First-principles data

## CuIrF6 [P-1]
r²SCAN results
net spin moment: 0.25 μB/atom

## InAlBP3 [P3m1], on the lattice of InAlBAs3
r²SCAN results
lowest zone-center optical phonon frequency (negative if imaginary): 76.40 cm^-1

## HfCeCa$_{2}$P$_{4}$ [#10]
r²SCAN results
mean Ca Bader volume: 13.7 Å³
mean Ce Bader volume: 19.0 Å³
mean Hf Bader volume: 14.0 Å³
mean P Bader volume: 30.5 Å³

## In3AlP4 [P-43m]
r2SCAN + SOC results
intrinsic S at T = 900 K (DOS scattering model): -891 μV K⁻¹

## Bi$_{2}$Ca$_{2}$O$_{2}$Se$_{3}$ [#12]
r²SCAN results
V/N: 23.1 A^3/atom

## Pd2Se [C2/c]
r²SCAN results
average QTAIM charge of Pd: 0.07 e
average QTAIM charge of Se: -0.14 e

## KScO2 [P63/mmc]
HSE06+BSE results
E$_{b}$^exc of the direct-exciton ground state: 0.850 eV
lowest dipole-allowed exciton energy: 5.126 eV
index of refraction at 589 nm (excitons included): 2.038

## PaK$_{3}$Se$_{8}$ [#121]
r2SCAN + SOC results
valence-band spin-splitting energy: 0.00 meV
energy separation of the spin-split conduction bands: 29 meV
conduction-band spin-splitting coefficient α: 0.16 eV Å

## Mg$_{3}$SrI$_{8}$ [#166]
r2SCAN+rVV10 results
I 5p orbital occupancy per atom: 5.7
VBM-referenced center of mass of the occupied I 5p partial DOS: -1.41 eV

## C$_{10}$H$_{8}$O$_{6}$Zn(010) slab [#15], outermost layer 2 H, subsurface 2 O, from the bulk band edges
r2SCAN+rVV10 results
valence band maximum below the vacuum level: 5.97 eV

## AgRh$_{4}$Ca$_{2}$Sb$_{3}$ [#115]
r²SCAN results
elastic constant C$_{11}$: 132 GPa
elastic constant C$_{12}$: 83.2 GPa
elastic constant C$_{13}$: 106 GPa
elastic constant C$_{33}$: 164 GPa
elastic constant C$_{44}$: 32.0 GPa
elastic constant C$_{66}$: 38.4 GPa

## HgWO$_{4}$ (mercury tungstate) [#15]
r²SCAN results
mean Hg Bader volume: 19.1 Å³
mean W Bader volume: 9.4 Å³
mean O Bader volume: 13.4 Å³

## rutile vanadium dioxide [#136]
PBEsol+U results
average DOS within approximately ±0.2 eV of the Fermi level: 0.098 states/eV per atom
spin polarization around the Fermi energy: 100 %
largest on-site spin moment: 1.022 μB

## La2Ag2O2TeSe [P4mm], O vacancy, in the growth that favours it most
r2SCAN with HSE06 band edges results
remark: further charges may be stable
midgap formation energy: 2.38 eV

## GaPd$_{6}$Ba$_{2}$Ge [#12]
r²SCAN results
electric field gradient V$_{zz}$ at Ba: 2.92 ×10²¹ V/m²
EFG asymmetry parameter η at the Ba site: 0.78
absolute value of the nuclear quadrupole coupling constant of barium: 16.7 MHz
highest Ba NQR frequency: 9.14 MHz
electric field gradient V$_{zz}$ at Ga: -13.4 ×10²¹ V/m²
EFG asymmetry parameter η at the Ga site: 0.15

## Al$_{2}$ZnGeN$_{4}$ [#121]
r²SCAN results
average static dielectric constant: 8.8
mean energy ⟨ħω⟩ of the polar phonon modes: 99 meV
average phonon energy: 59 meV

## AlIn$_{2}$MnS$_{6}$ [#15]
r2SCAN and PBEsol+U results
frequency of the most intense IR-active phonon: 363 cm^-1
infrared intensity I$_{IR}$ of the strongest IR-active phonon: 569 km/mol
total infrared absorption intensity: 5044 km/mol
max. polar LO freq.: 391 cm^-1

## PdTa [#129], (001) biaxial strain, ε = +1.5%
r²SCAN results
ε$_{⊥}$ (normal to the (001) plane): -1.614 %

## SnZnSr$_{2}$O$_{5}$ [#36]
r²SCAN results
remark: signs depend on the cell's orientation
optical-phonon contribution to the Pockels tensor element r$_{23}$: 3.59 pm/V
optical-phonon contribution to the Pockels tensor element r$_{33}$: 2.26 pm/V
optical-phonon contribution to the Pockels tensor element r$_{13}$: 1.94 pm/V
optical-phonon contribution to the Pockels tensor element r$_{42}$: 1.24 pm/V
optical-phonon contribution to the Pockels tensor element r$_{51}$: -0.15 pm/V

## amorphous aluminum zirconium magnesium oxide (Zr/(Al+Zr+Mg) = 0.26, Mg/(Al+Zr+Mg) = 0.14)
r2SCAN+rVV10 results
remark: a learned potential made the glass; this method failed its lab check; its conductivities tend to be low
k$_{AF}$ (T = 300 K): 1.19 W m-1 K-1
thermal diffusivity coefficient at 300 K: 0.481 mm²/s

## AlHg$_{2}$AgS$_{4}$ [#121]
r²SCAN results
remark: signs depend on the cell's orientation
piezoelectric coefficient d$_{14}$: -34.0 pC/N
piezoelectric coefficient d$_{36}$: -13.9 pC/N

## AlInLa$_{2}$ [#123]
SCAN+rVV10 results
ΔE$_{f}$: -0.54 eV/atom

## C2H9N4NaO3S [P-1]
r2SCAN+rVV10 and r2SCAN results
α$_{e}$: 8.95
effective LO phonon energy ħω_LO: 41 meV

## MgSeO3 [Pnma], N on O's site, site 4c at 0.07 0.25 0.82
HSE06 results
(+1/0) level relative to the valence band maximum: 0.64 eV
donor ionization energy (+1/0): 4.97 eV
acceptor ionization energy (0/-1): 2.25 eV
(0/-1) level's depth below the conduction band minimum: 3.36 eV